First-principles data

| Compound | Space group | Method | Remark | Result |
|---|---|---|---|---|
| CdGeAs2(100) on top of AlN(0001)A | - | r2SCAN+rVV10 | - | ideal work of separation 2.40 J m⁻²; closest atomic contact across the interface 1.95 Å; interfacial dipole energy 1.33 eV |
| SrAl2(PO4)2F2 | #19 | r2SCAN | signs depend on the cell's orientation | electronic contribution to the Pockels coefficient r63 0.03 pm/V; electronic contribution to the Pockels coefficient r41 0.03 pm/V; electronic contribution to the Pockels coefficient r52 0.03 pm/V |
| CsIn3F6 (cesium indium fluoride) | #225 | r2SCAN+rVV10 | - | crystal density 5.37 g/cm3; decomposition energy (negative if stable) 234 meV per atom; atomisation energy per atom 3.75 eV per atom; N(EF) 0.07 per eV per atom |
| La2H4Br | #166 | r2SCAN+rVV10 | - | mean atomic volume 15.9 Å^3/atom |